Simulation summary

formula	symmetry	case	functional	N(E) within ~0.2 eV of E$_F$ [states/eV per atom]
hexagonal V$_2$ZrB$_6$	P6/mmm, No. 191	same cell size and shape as NbV$_2$B$_6$	rev-vdW-DF2	0.353
monoclinic Ag$_2$W$_3$(110) surface	C2/m, No. 12	8.4 Å thick film	r2SCAN	0.873